First-principles data

Li5Fe3O8 (C2), double counting: following, bands: pbesol, kelvin: 600
functional: PBEsol+DMFT at 600 K
magnetic ions' share of the states at the poorer edge of the gap by DMFT, taken as 0 if there is no gap or a wide band sets it: 13 %

VFe4Co (P3m1), double counting: fixed, bands: pbesol, kelvin: 600
functional: PBEsol+DMFT at 600 K with a fixed double counting
magnetic ions' share of the states at the poorer edge of the gap by DMFT, taken as 0 if there is no gap or a wide band sets it: 0.00 %
mean lasting moment of the Fe atoms by DMFT: 1.60 μB

CuSnO3 (Ibca), double counting: following, bands: r2scan, kelvin: 600
functional: r²SCAN+DMFT at 600 K
magnetic ions' share of the states at the poorer edge of the gap by DMFT, taken as 0 if there is no gap or a wide band sets it: 0.00 %

CrGaNV (No. 51), double counting: following, bands: pbesol, kelvin: 600
functional: PBEsol+DMFT at 600 K
magnetic ions' share of the states at the poorer edge of the gap by DMFT, taken as 0 if there is no gap or a wide band sets it: 0.00 %

Co3Fe13 (No. 123)
functional: r²SCAN+DMFT at 600 K with a fixed double counting
magnetic ions' share of the states at the poorer edge of the gap by DMFT, taken as 0 if there is no gap or a wide band sets it: 0.00 %
mean lasting moment of the Fe atoms by DMFT: 1.85 μB

BaKMoNbO6 (No. 98), j: 0.1, double counting: following, bands: r2scan, kelvin: 600
functional: r²SCAN+DMFT at 600 K with J = 0.1 eV
magnetic ions' share of the states at the poorer edge of the gap by DMFT, taken as 0 if there is no gap or a wide band sets it: 0.00 %

Ti5MoN6 (P63/mmc), double counting: following, bands: r2scan, kelvin: 600
functional: r²SCAN+DMFT at 600 K
magnetic ions' share of the states at the poorer edge of the gap by DMFT, taken as 0 if there is no gap or a wide band sets it: 0.00 %

Mn3CoP4 (Pm)
functional: r²SCAN+DMFT at 600 K with a fixed double counting
magnetic ions' share of the states at the poorer edge of the gap by DMFT, taken as 0 if there is no gap or a wide band sets it: 0.00 %